ZnOsO4 (space group P2/c) by DFT-PBEsol -> cell volume V (12 atoms) 129.9 Å³, volume per atom 10.82 Å³